FeInTeO6 [P42nm] was studied in r2SCAN+U, where its heat capacity at 50 K and constant volume equals 18.9 J/(mol K), its heat capacity at 100 K and constant volume equals 62.1 J/(mol K), its heat capacity at 200 K and constant volume equals 128.7 J/(mol K), its heat capacity at 298 K and constant volume equals 166.5 J/(mol K), its heat capacity at 600 K and constant volume equals 206.1 J/(mol K) and its heat capacity at 1000 K and constant volume equals 217.8 J/(mol K). Pd6ZnAl [Cmmm] was studied in r²SCAN, where its energy above the convex hull equals 38 meV atom⁻¹, its E$_{coh}$ equals 4.19 eV/atom, its density of states at the Fermi level equals 0.53 per eV per atom, its band-structure Sommerfeld coefficient γ$_{band}$ equals 10.00 mJ/(mol K²) and its density equals 10.39 g/cm^3.